Calculated properties

| Compound | Space group | Method | Result |
|---|---|---|---|
| Cr2CoC | Pnma | DFT-r2SCAN | quadrupole coupling size (Co) 38.5 MHz; highest NQR line (Co) 7.65 MHz; field gradient Vzz (C) -0.86 ×10²¹ V/m²; field gradient's asymmetry (C) 0.95 |
| tetragonal MgInAlS<sub>4</sub> | I-4 | DFT-r2SCAN | quadrupole coupling size (In) 28.2 MHz; highest NQR line (In) 4.70 MHz; field gradient Vzz (Al) 0.40 ×10²¹ V/m²; field gradient's asymmetry (Al) 0.00; quadrupole coupling size (Al) 1.42 MHz; highest NQR line (Al) 0.425 MHz |
| tetragonal VNiRhZn | P4mm | DFT-r2SCAN | quadrupole coupling size (Ni) 5.01 MHz; highest NQR line (Ni) 2.50 MHz; field gradient Vzz (Rh) -1.93 ×10²¹ V/m²; field gradient's asymmetry (Rh) 0.00; field gradient Vzz (Zn) -1.89 ×10²¹ V/m²; field gradient's asymmetry (Zn) 0.00 |
| rhombohedral Ca<sub>2</sub>Pd<sub>6</sub>SiB | R-3m | DFT-r2SCAN | quadrupole coupling size (Pd) 129 MHz; highest NQR line (Pd) 38.3 MHz; field gradient Vzz (Si) -6.47 ×10²¹ V/m²; field gradient's asymmetry (Si) 0.00; field gradient Vzz (B) -0.06 ×10²¹ V/m²; field gradient's asymmetry (B) 0.00 |
| trigonal HfNbMn<sub>4</sub> | P-3m1 | DFT-r2SCAN | quadrupole coupling size (Nb) 23.3 MHz; highest NQR line (Nb) 3.87 MHz |
| tetragonal ordered Ba<sub>0.5</sub>Sr<sub>0.5</sub>MgF<sub>4</sub> | I-4 | DFT-r2SCAN | quadrupole coupling size (Sr) 10.9 MHz; highest NQR line (Sr) 1.81 MHz |
| CeCo3B2 | P6/mmm | DFT-r2SCAN | quadrupole coupling size (B) 0.056 MHz; highest NQR line (B) 0.032 MHz |
| rhombohedral Ca<sub>2</sub>Mg(NO<sub>3</sub>)<sub>6</sub>·12H<sub>2</sub>O | R-3 | r2SCAN+rVV10 | quadrupole coupling size (Mg) 3.53 MHz; highest NQR line (Mg) 1.06 MHz; field gradient Vzz (N) 0.43 ×10²¹ V/m²; field gradient's asymmetry (N) 0.84; quadrupole coupling size (N) 0.212 MHz; highest NQR line (N) 0.203 MHz |
| rhombohedral CsK<sub>2</sub>Mg<sub>3</sub>H<sub>9</sub> | R-3m | DFT-r2SCAN | quadrupole coupling size (K) 0.825 MHz; highest NQR line (K) 0.412 MHz |
| tetragonal Dy<sub>7</sub>Co<sub>4</sub>InGe<sub>12</sub> | P4/m | DFT-r2SCAN | quadrupole coupling size (In) 200 MHz; highest NQR line (In) 33.3 MHz |
| YbNiIn2 | Cmcm | DFT-r2SCAN | quadrupole coupling size (In) 165 MHz; highest NQR line (In) 27.2 MHz |
| tetragonal Ti<sub>2</sub>CrCo | P4/mmm | DFT-r2SCAN | quadrupole coupling size (Cr) 9.02 MHz; highest NQR line (Cr) 4.51 MHz; field gradient Vzz (Co) 2.86 ×10²¹ V/m²; field gradient's asymmetry (Co) 0.00; quadrupole coupling size (Co) 29.0 MHz; highest NQR line (Co) 6.22 MHz |
| orthorhombic Ti<sub>2</sub>TaAl | Cmcm | DFT-r2SCAN | quadrupole coupling size (Ta) 369 MHz; highest NQR line (Ta) 71.0 MHz; field gradient Vzz (Al) -0.20 ×10²¹ V/m²; field gradient's asymmetry (Al) 0.91; quadrupole coupling size (Al) 0.724 MHz; highest NQR line (Al) 0.194 MHz |
| La2PdZn4Si3 | P-4m2 | DFT-r2SCAN | quadrupole coupling size (Pd) 59.8 MHz; highest NQR line (Pd) 17.9 MHz |
| tetragonal Ba<sub>2</sub>Au<sub>3</sub>GaGe<sub>4</sub> | P-4m2 | DFT-r2SCAN | quadrupole coupling size (Ga) 21.5 MHz; highest NQR line (Ga) 10.8 MHz |
| rhombohedral GaSbTe<sub>2</sub> | R-3m | r2SCAN+rVV10 | quadrupole coupling size (Sb) 11.3 MHz; highest NQR line (Sb) 3.39 MHz; field gradient Vzz (Te) 0.74 ×10²¹ V/m²; field gradient's asymmetry (Te) 0.00 |
| Cs2Cu2IrO6 | R-3m | r2SCAN+U | quadrupole coupling size (Cu) 22.6 MHz; highest NQR line (Cu) 11.3 MHz; field gradient Vzz (O) 7.14 ×10²¹ V/m²; field gradient's asymmetry (O) 0.16; quadrupole coupling size (O) 4.42 MHz; highest NQR line (O) 1.32 MHz |
| orthorhombic BaPd<sub>5</sub>Bi<sub>2</sub> | Immm | DFT-r2SCAN | quadrupole coupling size (Bi) 445 MHz; highest NQR line (Bi) 70.6 MHz |
| monoclinic Lu<sub>2</sub>Zr<sub>2</sub>O<sub>7</sub> | C2/m | DFT-r2SCAN | quadrupole coupling size (Zr) 22.1 MHz; highest NQR line (Zr) 6.29 MHz |
| LiInGaI3 | P21/m | r2SCAN+rVV10 | quadrupole coupling size (In) 61.1 MHz; highest NQR line (In) 10.2 MHz; field gradient Vzz (Ga) 0.31 ×10²¹ V/m²; field gradient's asymmetry (Ga) 0.20; quadrupole coupling size (Ga) 1.27 MHz; highest NQR line (Ga) 0.641 MHz |
| hexagonal SrRh<sub>6</sub>SbAs<sub>3</sub> | P-6m2 | DFT-r2SCAN | quadrupole coupling size (Sb) 25.3 MHz; highest NQR line (Sb) 7.58 MHz; field gradient Vzz (As) -5.06 ×10²¹ V/m²; field gradient's asymmetry (As) 0.75; quadrupole coupling size (As) 38.0 MHz; highest NQR line (As) 20.7 MHz |
| Sc12Co6Sb | Im-3 | DFT-r2SCAN | quadrupole coupling size (Co) 60.7 MHz; highest NQR line (Co) 12.3 MHz; field gradient Vzz (Sb) 0.00 ×10²¹ V/m² |
| monoclinic C<sub>2</sub>H<sub>10</sub>F<sub>7</sub>N<sub>2</sub>Ta | C2/c | r2SCAN+rVV10 | quadrupole coupling size (Ta) 607 MHz; highest NQR line (Ta) 127 MHz; field gradient Vzz (C) 3.59 ×10²¹ V/m²; field gradient's asymmetry (C) 0.37 |
| tetragonal Zn<sub>4</sub>O<sub>3</sub>S | I-42m | DFT-r2SCAN | quadrupole coupling size (S) 1.33 MHz; highest NQR line (S) 0.664 MHz |
| Hf2Pd2AlBi | I-42d | DFT-r2SCAN | quadrupole coupling size (Al) 1.22 MHz; highest NQR line (Al) 0.365 MHz; field gradient Vzz (Bi) 4.46 ×10²¹ V/m²; field gradient's asymmetry (Bi) 0.00; quadrupole coupling size (Bi) 45.5 MHz; highest NQR line (Bi) 7.58 MHz |
| orthorhombic ScCoGe | Pnma | DFT-r2SCAN | quadrupole coupling size (Co) 54.6 MHz; highest NQR line (Co) 11.1 MHz; field gradient Vzz (Ge) 4.69 ×10²¹ V/m²; field gradient's asymmetry (Ge) 0.87; quadrupole coupling size (Ge) 22.2 MHz; highest NQR line (Ge) 3.47 MHz |
| La2Pd4Pt2Ge | I4/mmm | DFT-r2SCAN | quadrupole coupling size (Pd) 137 MHz; highest NQR line (Pd) 40.6 MHz; field gradient Vzz (Ge) -2.39 ×10²¹ V/m²; field gradient's asymmetry (Ge) 0.00; quadrupole coupling size (Ge) 11.3 MHz; highest NQR line (Ge) 1.88 MHz |
| Ca2Ni4CuGe3 | P-4m2 | DFT-r2SCAN | quadrupole coupling size (Cu) 7.94 MHz; highest NQR line (Cu) 3.97 MHz |
| tetragonal CaNb<sub>2</sub>Al<sub>4</sub> | I4/mmm | DFT-r2SCAN | quadrupole coupling size (Nb) 14.7 MHz; highest NQR line (Nb) 2.45 MHz; field gradient Vzz (Al) -3.17 ×10²¹ V/m²; field gradient's asymmetry (Al) 0.51; quadrupole coupling size (Al) 11.2 MHz; highest NQR line (Al) 3.23 MHz |
| cubic Ba<sub>2</sub>PuZrO<sub>6</sub> | Fm-3m | r2SCAN+U | quadrupole coupling size (Zr) 5.14 MHz; highest NQR line (Zr) 1.54 MHz; field gradient Vzz (O) -1.15 ×10²¹ V/m²; field gradient's asymmetry (O) 0.43; quadrupole coupling size (O) 0.711 MHz; highest NQR line (O) 0.206 MHz |
| HfZr8Co2 | P-1 | DFT-r2SCAN | quadrupole coupling size (Co) 47.8 MHz; highest NQR line (Co) 9.18 MHz |
| tetragonal NbPd<sub>14</sub>Sb | P4/mmm | DFT-r2SCAN | quadrupole coupling size (Sb) 62.9 MHz; highest NQR line (Sb) 18.9 MHz |